Calculations on ScLiCs2I6 (P-3m1) with r2SCAN+rVV10 yield an EFG tensor eigenvalue Vzz for I of 16.4 ×10²¹ V/m², a (Vxx − Vyy)/Vzz at the I site of 0.44, a magnitude of the I quadrupole coupling constant of 273 MHz and a highest I NQR frequency of 78.9 MHz.

With r2SCAN+U+rVV10, we obtain for FeRbCsCl4 (P-1) an EFG tensor eigenvalue Vzz for Cs of 2.33 ×10²¹ V/m², a (Vxx − Vyy)/Vzz at the Cs site of 0.63, a magnitude of the Cs quadrupole coupling constant of 0.193 MHz, a highest Cs NQR frequency of 0.040 MHz, an EFG tensor eigenvalue Vzz for Rb of -3.43 ×10²¹ V/m² and a (Vxx − Vyy)/Vzz at the Rb site of 0.87.

With r2SCAN, we obtain for InZnTlF6 (Imma) an EFG tensor eigenvalue Vzz for Tl of -14.0 ×10²¹ V/m², a (Vxx − Vyy)/Vzz at the Tl site of 0.29, an EFG tensor eigenvalue Vzz for Zn of -3.58 ×10²¹ V/m², a (Vxx − Vyy)/Vzz at the Zn site of 0.18, a magnitude of the Zn quadrupole coupling constant of 10.6 MHz and a highest Zn NQR frequency of 3.15 MHz.

With r2SCAN+rVV10, we obtain for Os2Ca2I (P63/mmc) an EFG tensor eigenvalue Vzz for Ca of -0.39 ×10²¹ V/m², a (Vxx − Vyy)/Vzz at the Ca site of 0.00, a magnitude of the Ca quadrupole coupling constant of 0.386 MHz, a highest Ca NQR frequency of 0.083 MHz, an EFG tensor eigenvalue Vzz for I of 7.89 ×10²¹ V/m² and a (Vxx − Vyy)/Vzz at the I site of 0.00.